First-principles data

At the DFT (r2SCAN) level, tetragonal AuPdTa₃ (#107) shows a main component Vzz of the EFG tensor at Pd of -6.34 ×10²¹ V/m², an EFG asymmetry (Pd) of 0.00, a Pd NQCC (absolute value) of 101 MHz and a max. NQR freq. (Pd) of 30.3 MHz.

According to r2SCAN+rVV10, monoclinic NiP₂S₆ (#5) has an energy above the ground-state hull of 104 meV/atom, a cohesive energy Ec of 3.60 eV/atom and a mass per unit volume of 2.89 g cm⁻³.

According to DD-RSH-CAM, interstitial H in Zn4Se3S (P-43m) has an E(+1/-1) - E_VBM of 2.25 eV and an E_CBM - E(+1/-1) of 0.96 eV.

At the r2SCAN+rVV10 level, monoclinic Al₂CaO₄ (#11) shows a mass per unit volume of 3.66 g cm⁻³, an E_hull (compound itself excluded from the hull) of -16 meV/atom and a cohesive energy Ec of 6.40 eV/atom. When Al2CaO4 (monoclinic, P21/c) is measured, the density is 2.98 g/cm³ (298 K).

At the DFT (r2SCAN) level, Th4Sb3N4 (Amm2) shows a ħω_p of 2.94 eV, an RMS Fermi velocity of 7.48 ×10⁵ m/s, a product of resistivity and mean free path of 45.0 ×10⁻¹⁶ Ω m², a min. plasma freq. of 0.45 eV, an ωp,max of 3.69 eV and a resistivity–mean free path product along the best axis of 27.9 ×10⁻¹⁶ Ω m².

According to r2SCAN with HSE06 band edges, N on As's site in Hf2RhIrAs2 (Pm) (site 1b at 0.12 0.5 0.88) has an E(0/-1) - E_VBM of 0.21 eV and an E_CBM - E(0/-1) of 0.35 eV.

At the DFT (r2SCAN) level, rhombohedral Y₈P₃NSe₃ (#166) shows a main component Vzz of the EFG tensor at P of -0.84 ×10²¹ V/m², an EFG asymmetry (P) of 0.52, a main component Vzz of the EFG tensor at N of 0.22 ×10²¹ V/m², an EFG asymmetry (N) of 0.00, a N NQCC (absolute value) of 0.108 MHz and a max. NQR freq. (N) of 0.081 MHz.

According to DFT (r2SCAN), monoclinic Au₄RhBa₇ (#8) has a single-crystal elastic constant C11 of 37.2 GPa, a single-crystal elastic constant C12 of 20.1 GPa, a single-crystal elastic constant C13 of 16.6 GPa, a single-crystal elastic constant C22 of 39.0 GPa, a single-crystal elastic constant C23 of 14.7 GPa and a single-crystal elastic constant C33 of 36.1 GPa.

According to DFT (r2SCAN), monoclinic SiO₂ (#8) has an enthalpy of formation of -3.00 eV/atom. Experiment gives SiO2 (alpha quartz, P3121) a formation enthalpy of -910.94 kJ/mol.

At the r2SCAN with HSE06 band edges level, interstitial Cr in rhombohedral TiZrPb₂O₆ (#160) (remark: further charges may be stable) shows an E(+3/+2) - E_VBM of 1.93 eV and an E_CBM - E(+3/+2) of 1.96 eV.

At the PET-OMat-S (machine-learned potential) level, cubic BiK₃Te₄ (#217) shows a lowest zone-center optical phonon frequency (negative if imaginary) of 28.88 cm-1.

According to r2SCAN+rVV10, melt-quenched amorphous Se-Ge-Sn (34 at.% Ge and 13 at.% Sn, balance Se) (remark: a learned potential made the glass) has a mass density ρm of 4.970 g cm⁻³, a Young's modulus (Y) of 26.120 GPa, a CN_avg of 2.907, a mean nearest-neighbour bond distance of 2.557 angstrom and a formation energy per atom of -0.209 eV/atom.

At the DFT (LDA) level, the (100) facet of tetragonal Sn₄PSe₃ (#139) (8.7 Å film) shows a computed VBM–CBM gap of 0.00 eV.

At the DFT (r2SCAN) level, tetragonal Ga₄In₄Mg (#139) shows a number of electrons in occupied 4p states per Ga atom of 1.8 and a mean energy of the filled gallium 4p states measured from the Fermi level of -3.86 eV.

According to rMS-RPBEl, a B atom occupying a C lattice site (next to 6 V) in trigonal TaVCSi (#164) (1 in 8) has an energy of substitution of 0.23 eV.

According to DFT (r2SCAN), the (116) facet of tetragonal Al₃Ru (#139) has a surface energy γ of 1.30 J/m2.

According to DFT (r2SCAN), hexagonal Zr₃Eu₅S₁₂ (#189) has a d ln M/d ln V of 0.03 and a bulk modulus B of 65.7 GPa.

According to vdW-DF-cx, Sn2Se3 (R-3m) has an enthalpy of formation of -0.38 eV/atom.

According to hybrid DFT (HSE06), an O-site vacancy in orthorhombic KGeO₅P (#33) (site 4a at 0.23 0.55 0.69) has an E(+2/0) - E_VBM of 3.13 eV, an E_CBM - E(+2/0) of 2.51 eV, an E(0/-1) - E_VBM of 4.37 eV, an E_CBM - E(0/-1) of 1.27 eV, an E(-1/-2) - E_VBM of 4.52 eV and an E_CBM - E(-1/-2) of 1.12 eV.

According to r2SCAN + spin-orbit coupling, trigonal Sr₂RaTe₃ (#164) has an energy separation of the spin-split valence bands of 0.00 meV, a k-linear spin-splitting coefficient of the valence band of 0.00 eV Å, a conduction-electron spin splitting of 0.00 meV and a spin-splitting parameter α of the conduction band of 0.00 eV Å.

At the DFT (r2SCAN) level, kingstonite (Rh3S4) (C2/m) shows an average Rh Bader charge of 0.45 e and an average S Bader charge of -0.34 e.

At the DFT (r2SCAN) level, monoclinic Hg₂K₂Rb₂O (#12) shows a Fermi-level density of states g(EF) in the presence of SOC of 0.25 per eV per atom.

At the DFT (r2SCAN) level, CrCu₁₃Ge₃S₁₆ colusite shows an average Cu Bader charge of 0.58 e, an average Cr Bader charge of 1.20 e, an average Ge Bader charge of 1.35 e and an average S Bader charge of -0.80 e.

According to DFT (r2SCAN), hexagonal Ga₃MgBa₃ (#194) has a volume of 33.8 Å^3/atom.

According to r2SCAN+rVV10, KLa2CuS4 (Cmcm) has a Cu 3d-band center vs. VBM (occupied states) of -1.51 eV, a number of electrons in occupied 3p states per S atom of 4.8 and a S 3p-band center vs. VBM (occupied states) of -2.45 eV.

According to r2SCAN+rVV10 with HSE06 band edges, a Sb atom occupying a Te lattice site in orthorhombic Sc₂Te₃ (#70) (site 32h at 0.12 0.37 0.54, in the growth that favours it most) has a formation energy at the VBM for charge state +1 of 1.42 eV, a formation energy at the VBM for charge state 0 of 1.02 eV and a formation energy at the VBM for charge state -1 of 1.03 eV.

According to r2SCAN+U, SrCrAmO4 (I4mm) has a hole effective mass in the ab plane of 6.1 m_0 and a hole effective mass along c of 33 m_0.

According to r2SCAN+U, trigonal ScFe₂Sr₃O₉ (#164) has a Fe magnetic moment of 3.17 Bohr magnetons.

According to r2SCAN+rVV10, CaEuAuBi (F-43m) has a volume of 27.7 Å^3/atom.

According to r2SCAN with HSE06 band edges, interstitial H in Ba3Sc(CO3)F7 (Cmcm) (in the growth that favours it most) has a formation energy at the VBM for charge state +1 of -1.87 eV, a formation energy at the VBM for charge state 0 of 3.40 eV and a formation energy at the VBM for charge state -1 of 6.70 eV.

At the DFT (r2SCAN) level, cubic IrAlSr₂O₆ (#225) shows an EFG asymmetry (O) of 0.01, an O NQCC (absolute value) of 5.87 MHz and a max. NQR freq. (O) of 1.76 MHz.

According to DFT (PBEsol), trigonal RhNaS₂ (#164) has a lowest zone-center optical phonon frequency (negative if imaginary) of 122.2 cm-1.